First-principles data

crystal & symmetry & method & result \\
\hline
IrZnCuGa & F-43m, #216 & r2SCAN & conventional cell volume (Z = 4) 214.6 Å³ \\
HfSiO4 & I41/amd & PET-OMat-S (machine-learned potential) & cell volume 263.3 Å³; number of formula units Z 4 \\
FeCo4 & C2/m & MEAM (force field) & unit cell volume 112.6 Å³; number of atoms in the cell 10 \\
Cs2NaFeCl6 double perovskite & Fm-3m & SevenNet-0 (machine-learned potential) & volume of the conventional unit cell 1142 Å³; number of formula units Z 4 \\
KLaTi2O6 & Imm2, #44 & r2SCAN & unit-cell volume (Z = 2) 238.1 Å³ \\
KYbSiS4 & P2_1, #4 & r2SCAN & unit cell volume 345.2 Å³; number of formula units Z 2 \\
Y4Ta3C7 & R-3m, #166 & r2SCAN & unit cell volume (hexagonal axes) 569.5 Å³; number of atoms in the cell 42 \\
Y4Ta2Sn3C3 & C2/c, #15 & r2SCAN & cell volume 934.1 Å³; number of formula units Z 4 \\
wurtzite cadmium selenide & - & r2SCAN & volume of the conventional unit cell 115.7 Å³; number of formula units Z 2 \\
K2SnSe3 & P21/c & r²SCAN+rVV10 & unit cell volume 808.3 Å³; number of atoms in the cell 24 \\
tetragonal lithium indium oxide & - & optB86b-vdW & unit cell volume (Z = 4) 175.5 Å³; volume per atom 10.97 Å³ \\
Y2SnN & R-3m, #166 & PBEsol & unit cell volume (hexagonal axes, Z = 3) 241.9 Å³; volume per atom 20.16 Å³ \\
TaW7N8 & Fmm2, #42 & PBEsol & unit cell volume (Z = 4) 650.5 Å³ \\
Au3Ni2In & P-6m2, #187 & PBEsol & unit-cell volume 93.00 Å³; number of atoms in the cell 6 \\
orthorhombic perovskite strontium zirconate & Pnma, #62 & r2SCAN & unit cell volume 277.8 Å³; number of formula units Z 4; volume per atom 13.89 Å³ \\
SnTe & F-43m & HSEsol & unit-cell volume 357.0 Å³; number of formula units Z 4; volume per atom 44.63 Å³ \\